Calculated properties

We ran DFT (r2SCAN) on Ga0.9Si0.1O1.55 deposited on 4H-SiC (remark: a learned potential made the glass) and found that its gate dielectric density is 4.501 g cm⁻³ and its gate dielectric optical permittivity ε_opt is 3.117.
When Y2Cu2GeSi in No. 187 is calculated with DFT (r2SCAN), the absorptive part of the interband relative permittivity at 0.5 eV is 7.0, the absorptive part of the interband relative permittivity at 0.75 eV is 6.6, the absorptive part of the interband relative permittivity at 1 eV is 56, the absorptive part of the interband relative permittivity at 1.25 eV is 41, the absorptive part of the interband relative permittivity at 1.5 eV is 25 and the absorptive part of the interband relative permittivity at 2 eV is 13.
When SrRu2GeAs in No. 107 is calculated with PBEsol+DMFT, the long-time d-shell moment in the paramagnet (maximum over sites) is 0.101 Bohr magnetons, the largest unscreened (instantaneous) d-shell local moment is 1.439 Bohr magnetons and the effective mass enhancement is 1.128.
We ran r²SCAN+rVV10 on CsScP2Se3S4 in No. 5 and found that its average net Bader charge per Cs atom is 0.85 e, its average net Bader charge per Sc atom is 1.84 e, its average net Bader charge per P atom is 1.15 e, its average net Bader charge per Se atom is -0.47 e and its average net Bader charge per S atom is -0.89 e.
When Cs2GeH4 in No. 11 is calculated with hybrid DFT (HSE06), the calculated bandgap is 3.03 eV.
When TaIr2Al5 in No. 139 is calculated with DFT (PBEsol) (remark: without LO-TO splitting), the highest optical phonon frequency at Γ is 380 cm⁻¹.
We ran r²SCAN+rVV10 on Tl3SbCl6 in No. 14 and found that its average net Bader charge per Tl atom is 0.76 e, its average net Bader charge per Sb atom is 1.70 e and its average net Bader charge per Cl atom is -0.66 e.
We ran DFT (r2SCAN) on Ba3Al2 in No. 65 and found that its enthalpy of formation is -0.15 eV atom⁻¹.
When tetragonal scheelite bismuth vanadium tetraoxide (temperature: 900, bands: hse06, carriers: electrons, doping: 19) is calculated with r²SCAN's bands fitted to HSE06's (with spin-orbit coupling), the HSE06 band gap of the underlying bands, including spin–orbit coupling is 3.09 eV.
When Hf0.91Zr0.09OxNy glass (N/(N+O) = 0.47) is calculated with r²SCAN+rVV10 (remark: a learned potential made the glass), the gravimetric density is 9.596 g cm⁻³, the E-modulus is 164.365 GPa, the mean cationic coordination number ⟨CN⟩ is 5.920, the average bond distance is 2.138 Å and the formation energy E_f is -2.747 eV atom⁻¹.
We ran r²SCAN+rVV10 with HSE06 band edges on an O vacancy defect in ScVTe2O8 in No. 14 (4e site at (0.24, 0.57, 0.86), most favorable growth conditions for the defect) and found that its charge-state +2 formation energy (E_F at the VB maximum) is -3.47 eV and its charge-state +1 formation energy (E_F at the VB maximum) is -0.92 eV.
When VPSe in No. 71 is calculated with DFT (PBEsol), the volumetric mass density is 5.966 g cm⁻³, the average distance from each atom to its closest neighbor is 2.431 Å, the unit-cell parameter a is 3.269 Å, the unit-cell parameter b is 4.673 Å, the c lattice constant is 11.73 Å and the average V-site bond length (9 nearest neighbors) is 2.546 Å.
When the (311) surface of HfMo2 in Fd-3m (ending in Hf over 3 Mo and, on the other side, ending in Mo over Hf) is calculated with DFT (r2SCAN), the surface energy averaged over both terminations is 2.86 J/m2 and the average tensile surface stress (τ_11 + τ_22)/2 is 2.7 N/m.
We ran r²SCAN with HSE06 band edges on a Sn vacancy defect in Cu2CdSnSe2S2 in No. 5 (remark: further charges may be stable) and found that its charge-state transition level (2+/+) referenced to the VBM is 0.29 eV, its charge-state transition level (2+/+) under the CBM is 0.57 eV, its charge-state transition level (+/0) referenced to the VBM is 0.66 eV, its donor ionization energy (+/0) is 0.20 eV, its charge-state transition level (0/2−) referenced to the VBM is 0.70 eV and its charge-state transition level (0/2−) under the CBM is 0.16 eV.
We ran hybrid DFT (HSE06) on the (021) face of palladium(II) selenate in No. 15 (top layer O, then a half-occupied layer of Pd and Se, from the bulk band edges) and found that its surface electron affinity (EA) is 4.85 eV.
When a Ga antisite on the La site in orthorhombic lanthanum gallium oxide in No. 62 (defect formation energy minimized over growth conditions) is calculated with r²SCAN with HSE06 band edges, the charge-state 0 formation energy (E_F at the VB maximum) is 2.10 eV, the charge-state -1 formation energy (E_F at the VB maximum) is 6.00 eV and the charge-state -2 formation energy (E_F at the VB maximum) is 9.46 eV.
When Ni(O2)F in C2221 is calculated with r²SCAN+U, the elastic tensor component C11 is 141 GPa, the elastic tensor component C12 is 15.9 GPa, the elastic tensor component C13 is 64.3 GPa, the elastic tensor component C22 is 289 GPa, the elastic tensor component C23 is 58.7 GPa and the elastic tensor component C33 is 171 GPa.
We ran r²SCAN+rVV10 with HSE06 band edges on Se on P's site in In4AsP3 in Amm2 (site 4d at 0 0.25 0.62, in the growth that favours it most) and found that its E_form (E_F at midgap) is -0.12 eV.
When ZrCoNiZn in F222 is calculated with DFT (r2SCAN), the cell volume per atom is 13.6 Å³/atom.
We ran r²SCAN+rVV10 on Gd6NiCl10 in No. 2 and found that its ΔE to next VB (same spin) is 0.13 eV.
We ran DFT (r2SCAN) on KAu3Sn3 in No. 59 and found that its absorptive part of the interband relative permittivity at 0.5 eV is 64, its absorptive part of the interband relative permittivity at 0.75 eV is 52, its absorptive part of the interband relative permittivity at 1 eV is 39, its absorptive part of the interband relative permittivity at 1.25 eV is 37, its absorptive part of the interband relative permittivity at 1.5 eV is 35 and its absorptive part of the interband relative permittivity at 2 eV is 22.
We ran r²SCAN+rVV10 on C12H18O2S in No. 2 and found that its mean Bader atomic volume of carbon is 8.3 Å3, its mean Bader atomic volume of hydrogen is 6.3 Å3, its mean Bader atomic volume of oxygen is 14.5 Å3 and its mean Bader atomic volume of sulfur is 24.2 Å3.
We ran r²SCAN+rVV10 on La6GeSb2Te3 in C2/m (remark: metallic, and in good metals electrons carry most of the heat) and found that its ratio of bulk modulus to shear modulus is 1.79, its v_l is 4.03 km/s, its transverse sound velocity is 2.28 km/s, its Debye-averaged speed of sound is 2.54 km/s, its Debye temp. is 234 K and its amorphous limit of the lattice thermal conductivity is 0.46 W m⁻¹ K⁻¹.
We ran hybrid DFT (HSE06) on Fr2NaMgF6 in No. 225 and found that its size of the largest magnetic moment inside any fluorine atomic sphere is 0.13 Bohr magnetons and its size of the largest magnetic moment inside any francium atomic sphere is 0.10 Bohr magnetons.
When Sr3FeSn2O9 in P-3m1 is calculated with r²SCAN+U, the product of resistivity and electron mean free path along the least favourable axis is 230 ×10⁻¹⁶ Ω m² and the current spin polarisation P is 100 %.
When bismuth orthoniobate in No. 36 is calculated with DFT (r2SCAN), the conduction-band effective mass is 1.00 m_0.
When Pt(111) on A-type sesquioxide-structured La2O3(0001) is calculated with r²SCAN+rVV10, the equilibrium interface separation d_eq is 2.08 Å.
When HfSn2O6 in No. 136 is calculated with DFT (r2SCAN), the net magnetization is 0.00 μ_B/atom.
When CoSnTeO6 in No. 163 (300 K) is calculated with r²SCAN+U, the lattice thermal conductivity along the a axis within a single 100 nm grain is 5.9 W m⁻¹ K⁻¹, the intragranular κ_lat along the b axis (grain size 100 nm) is 5.9 W m⁻¹ K⁻¹ and the phonon thermal conductivity in the c direction inside one 100 nm grain is 4.3 W m⁻¹ K⁻¹.
When the YAlO3–PbGeO3 heterointerface grown on La0.5Y0.5AlO3(001) is calculated with a dielectric-dependent hybrid + SOC, the ΔE_v (YAlO3 relative to PbGeO3) is -1.573 eV, the calculated energy gap of YAlO3 is 7.976 eV and the calculated energy gap of PbGeO3 is 0.929 eV.
We ran DFT (r2SCAN) on In3GaN4 in Cm and found that its static ε_r is 13.5.
When MgHfNiZn in No. 216 is calculated with DFT (r2SCAN), the min. optical phonon freq. at Γ (imag. as negative) is 117.4 cm⁻¹, the electron-phonon coupling parameter is 0.375 and the electronic MFP λ_e (T = 300 K) is 6.123 nm.